Formula; Functional; Remark; Result
amorphous In47Ga37Zn16 oxide; r²SCAN; a learned potential made the glass; static dielectric constant 13.953
a-Sn₀.₅₄Al₀.₂₇Ga₀.₁In₀.₀₉O₁.₇₇; r²SCAN; a learned potential made the glass; static dielectric constant 13.403
a-Si₀.₄N₀.₄O₀.₂; r²SCAN; a learned potential made the glass; "static dielectric constant 6.31; electronic dielectric constant 3.33"
a-In₀.₇₁Zn₀.₁₈Ga₀.₁₁O₁.₄₁; r²SCAN; a learned potential made the glass; static dielectric constant 15.335
a-C-Si-N (40 at.% Si and 20 at.% N, balance C, 2.965 g/cm3); r²SCAN; a learned potential made the glass; static dielectric constant 10.8
a-Si–C–H (29 at.% Si, 38 at.% C and 33 at.% H, 2.379 g/cm3); r²SCAN; a learned potential made the glass; static dielectric constant 7.474
amorphous Al95La5 oxide; r²SCAN; a learned potential made the glass; static dielectric constant 9.292
a-Y₀.₉₁Al₀.₀₉O₁.₅; r²SCAN; a learned potential made the glass; static dielectric constant 16.656
a-Ti₀.₇₆La₀.₂₄O₁.₈₈; r²SCAN; a learned potential made the glass; static dielectric constant 26.091
a-SiZrOxNy (Si:Zr = 88:12, O:N = 17:83); r²SCAN; a learned potential made the glass; static dielectric constant 10.051
a-Si₀.₅N₀.₃₃C₀.₁₇ (2.938 g/cm3); r²SCAN; a learned potential made the glass; static dielectric constant 11.560
a-HfAlZrOxNy (Hf:Al:Zr = 55:23:22, O:N = 90:10); r²SCAN; a learned potential made the glass; static dielectric constant 18.519
a-Se₈₂Si₁₈; r²SCAN; a learned potential made the glass; static dielectric constant 6.913